First-principles data

## EuSnN2 in P3m1
PBE results
cell volume: 73.49 Å³
number of atoms in the cell: 4

## Mo₂Al in P-3m1, trigonal
MS2 results
cell volume: 45.67 Å³
number of formula units Z: 1

## Ca2ScIO6 in R3
r²SCAN results
cell volume V (hexagonal axes, 30 atoms): 396.1 Å³

## Sn5S2Se3 in Immm
r²SCAN results
unit cell volume: 523.1 Å³
number of formula units Z: 2

## Bi₂Cr₂Mn₂O₉ in Pbam, orthorhombic
PBE+U results
unit cell volume (30 atoms): 452.1 Å³

## Co₂Ni₃Si₁₀ in R-3m, rhombohedral
GFN1-xTB (tight binding) results
cell volume V (hexagonal axes, Z = 3): 646.0 Å³

## BaCaBiBr in R-3m, rhombohedral
HSE06 results
cell volume V (hexagonal axes): 957.7 Å³
number of formula units Z: 6

## Ti2Ni2GeSi in Pmc21
PBE results
unit cell volume: 163.4 Å³
number of atoms in the cell: 12
volume per atom: 13.62 Å³

## Bi₂Se₃ in Immm, orthorhombic
GFN1-xTB (tight binding) results
conventional cell volume: 497.0 Å³
number of formula units Z: 4
volume per atom: 24.85 Å³

## Sr₂In₂SeS₄ in P-3m1, trigonal
HSE06+D3 results
volume of the unit cell: 239.5 Å³
number of formula units Z: 1

## TiTaWCo in F-43m, cubic
HSE06 results
volume of the conventional unit cell: 239.0 Å³
number of atoms in the cell: 16

## Fe₂Co₂Al₇ in C2/m, monoclinic
EAM (force field) results
unit cell volume (Z = 2): 332.9 Å³

## CdHg₂ZnS₄ in Ama2, orthorhombic
HSE06 results
volume of the unit cell: 778.1 Å³
number of atoms in the cell: 32

## La₃Y₃Li₃Mg₂Al in Imm2, orthorhombic
PBEsol results
cell volume V (24 atoms): 645.0 Å³
volume per atom: 26.87 Å³

## TiV₃Ge₂C₂ in P3m1, trigonal
r²SCAN results
unit-cell volume (Z = 1): 96.80 Å³

## SnSe₂ in P2₁, monoclinic
LDA results
cell volume: 358.1 Å³
number of atoms in the cell: 12

## HgPdCl₆ in P-31c, trigonal
r2SCAN+rVV10 results
cell volume (16 atoms): 368.2 Å³

## MnHfF₆ in R-3, rhombohedral
PBEsol results
unit cell volume (hexagonal axes): 411.1 Å³
number of atoms in the cell: 24
volume per atom: 17.13 Å³

## Si3Ge5 in P-43m
SevenNet-l3i5 (machine-learned potential) results
unit cell volume (8 atoms): 178.8 Å³
volume per atom: 22.35 Å³

## Mo7Mn in Im-3m
r²SCAN results
volume of the conventional unit cell (Z = 2): 245.6 Å³
volume per atom: 15.35 Å³

## Ir₄In₄AlB in C2/m, monoclinic
MACE-MPA-0 (machine-learned potential) results
volume of the conventional unit cell (Z = 2): 343.1 Å³

## AgSb in I4₁/amd, tetragonal
r2SCAN-L results
volume of the conventional unit cell (8 atoms): 183.8 Å³
volume per atom: 22.98 Å³

## Te in Pmma, orthorhombic
PBEsol results
cell volume V (4 atoms): 124.9 Å³

## Hf in Fm-3m
PET-MAD-S 1.6 (machine-learned potential) results
volume of the unit cell (4 atoms): 89.90 Å³